First-principles data

Within r2SCAN meta-GGA, α-Li2MnSnS4 is found to have a frequency of the highest phonon mode of 413 1/cm, a maximum ωLO(Γ) of 412 1/cm, a phonon band centre of 234 1/cm, a Debye temperature from the first moment of the phonon density of states of 449 K, a max. phononic bandgap width of 23 1/cm and a zero-point energy of 43.5 meV atom⁻¹. Sr3CaCoO6 [R-3c] was studied in r2SCAN+U, where its frequency of the highest phonon mode equals 571 1/cm, its maximum ωLO(Γ) equals 570 1/cm, its phonon band centre equals 301 1/cm, its Debye temperature from the first moment of the phonon density of states equals 577 K, its max. phononic bandgap width equals 0 1/cm and its zero-point energy equals 55.9 meV atom⁻¹. Sr2MnHfO6 [C2/m] was studied in r2SCAN+U, where its frequency of the highest phonon mode equals 831 1/cm, its phonon band centre equals 326 1/cm, its Debye temperature from the first moment of the phonon density of states equals 625 K, its zero-point energy equals 60.6 meV atom⁻¹ and its constant-volume specific heat capacity at 298 K equals 0.392 J/g·K. BiRuS [P21/c] was studied in r2SCAN meta-GGA, where its frequency of the highest phonon mode equals 397 1/cm, its phonon band centre equals 205 1/cm, its Debye temperature from the first moment of the phonon density of states equals 393 K, its max. phononic bandgap width equals 33 1/cm, its zero-point energy equals 38.1 meV atom⁻¹ and its constant-volume specific heat capacity at 298 K equals 0.199 J/g·K.